Benchmark for chalcopyrite CuGaS2 (I-42d)

### Density
| source | value | notes |
|---|---|---|
| lab | 4.35 g/cm³ | chalcopyrite |
| lab | 4.4 g/cm³ | gallite |
| lab | 4.38 g/cm³ | chalcopyrite, 298 K |
| lab | 4.37 g/cm³ | gallite, chalcopyrite type, from X-ray cell |
| r2SCAN | 4.41 g/cm³ | calculated |
| PBEsol | 4.48 g/cm³ | calculated |
| B3LYP | 4.13 g/cm³ | calculated |
| HSE06+D3 | 4.5 g/cm³ | calculated |
| r2SCAN+rVV10 | 4.46 g/cm³ | calculated |
| HSE06 | 4.324 g/cm³ | calculated |
| r2SCANh | 4.41 g/cm³ | calculated |
| PBE | 4.27 g/cm³ | calculated |
| r2SCAN0 | 4.4 g/cm³ | calculated |
| HSEsol | 4.47 g/cm³ | calculated |

### Debye temperature
| source | value | notes |
|---|---|---|
| lab | 356 K | T to 0 K limit |
| PET-MAD-S 1.6+D3(BJ) (machine-learned potential) | 343.5 K | calculated |
| PET-OMAD-S (machine-learned potential) | 348.3 K | calculated |
| PET-MAD-S 1.6 (machine-learned potential) | 345.5 K | calculated |
| PET-OMat-S (machine-learned potential) | 356.6 K | calculated |
| PBEsol | 368 K | calculated |
| r2SCAN | 371.4 K | calculated |

### Heat capacity at 300 K
| source | value | notes |
|---|---|---|
| lab | 89.2 J/(mol K) | heat capacity, single crystal |
| PBEsol | 90.12 J/(K mol CuGaS2) | calculated |
| PET-OMAD-S (machine-learned potential) | 90.4 J/(K mol CuGaS2) | calculated |
| r2SCAN+rVV10, quasi-harmonic to first order, at constant pressure, with the electrons' part, if any | 90 J/(K mol CuGaS2) | calculated |
| r2SCAN | 90.36 J/(K mol CuGaS2) | calculated |